Compound & Symmetry & Functional & Remark & C$_{11}$ [GPa] & C$_{12}$ [GPa] & C$_{13}$ [GPa] & C$_{33}$ [GPa] & C$_{44}$ [GPa] \\
\hline
tetragonal KIn$_{3}$P$_{2}$Te$_{2}$ & P$\bar{4}$m2 & PBEsol & doubtful: the cell is unstable against strain in DFT & 67.92 & 11.71 & 27.63 & 62.91 & -78.78 \\
hexagonal Ba$_{2}$CuZn & P6$_{3}$/mmc & SevenNet-l3i5 (machine-learned potential) & - & 34.05 & 7.50 & 0.09 & 0.55 & -0.03 \\
MgInSnAs & P4mm & SevenNet-l3i5 (machine-learned potential) & - & 36.13 & 29.09 & 20.83 & 29.07 & -3.37 \\